DFT results

## monoclinic Al2I3Br3 (Cm, No. 8)
rev-vdW-DF2 results
cell volume: 503.4 Å³
number of formula units Z: 2

## monoclinic MgSbS2Br (C2/m, No. 12)
PET-OMat-S (machine-learned potential) results
cell volume: 485.1 Å³
number of atoms in the cell: 20

## rhombohedral Zr3S2Se4 (R3, No. 146)
GFN1-xTB (tight binding) results
remark: doubtful: it relaxed to a cell whose proportions differ from the given one's by over 8%
cell volume (hexagonal axes, 27 atoms): 635.0 Å³

## triclinic In2GaAlN2P2 (P1, No. 1)
DFT (r2SCAN) results
cell volume: 280.7 Å³
number of formula units Z: 2